DFT results

DFT-LDA predicts that SrMg2P2 (P-3m1) has a volume of the unit cell of 111.4 Å³ and a number of formula units Z of 1. MS2 predicts that CuBr (P63mc) has a volume of the unit cell (4 atoms) of 90.66 Å³ and a volume per atom of 22.66 Å³. r²SCAN gives Ag$_{2}$InGaSe$_{4}$ (#82) a volume of the unit cell (16 atoms) of 423.0 Å³ and a volume per atom of 26.44 Å³. r2SCAN+rVV10 predicts that WSnS$_{2}$Se$_{2}$ (#164) has a volume of the unit cell (Z = 1) of 131.6 Å³. rVV10 predicts that BiSbAlS4Br (Cm) has a volume of the unit cell of 386.5 Å³, a number of formula units Z of 2 and a volume per atom of 24.16 Å³. GGA-PBEsol gives Zr$_{3}$Ti$_{3}$Al$_{2}$Si (#189) a volume of the unit cell (9 atoms) of 164.0 Å³. optB88-vdW predicts that Si$_{7}$Ge$_{4}$Sn$_{3}$ (#8) has a volume of the unit cell (28 atoms) of 687.7 Å³ and a volume per atom of 24.56 Å³. OFR2 predicts that FrBaF$_{3}$ (#221) has a volume of the unit cell of 125.9 Å³, a number of formula units Z of 1 and a volume per atom of 25.19 Å³. HSEsol gives Li$_{3}$LuO$_{3}$ (#14) a volume of the unit cell (56 atoms) of 552.7 Å³. r2SCAN+D4 predicts that Sr$_{5}$Ca$_{2}$ (#12) has a volume of the unit cell (14 atoms) of 729.1 Å³. HSE predicts that Sr$_{2}$SnAgN (#123) has a volume of the unit cell (Z = 1) of 124.1 Å³. AM05 gives MgPtNiZn (#119) a volume of the unit cell (Z = 2) of 108.3 Å³.